{"compound": "spinel cadmium chromite", "space_group": "Fd-3m, no. 227", "method": "vdW-DF-cx", "local spin moment on Cr [μB]": 2.36}
{"compound": "chromium(II) fluoride", "space_group": "P21/c, no. 14", "method": "revTPSS", "local spin moment on Cr [μB]": 3.05, "lab value": "ordered moment = 3.96 μB (distorted rutile, for Cr)"}